First-principles data

crystal; symmetry; case; functional; remark; lowest plasmon energy for the most conductive or the average polarisation [eV]
Cu2TeSe2; C2/m; wavelength: 555, thickness: 200; PBEsol, for the best-conducting or the mean polarisation; above a zero of ε1 at 0.88 eV that is too damped to count; 17.69
Hf₅Sb₃Zn; P6₃/mcm; -; r2SCAN+rVV10, for the best-conducting or the mean polarisation; above a zero of ε1 at 0.60 eV that is too damped to count; 18.36